r2SCAN+rVV10 gives Cs2Ba3Cu2Sb2S10 (space group C2/m) a B/G ratio of 1.99, a longitudinal speed of sound of 3.61 km/s, a transverse sound velocity of 1.98 km/s, a vm of 2.21 km/s, a Debye temperature of 221 K and a minimum lattice thermal conductivity κ_min of 0.48 W/(m K).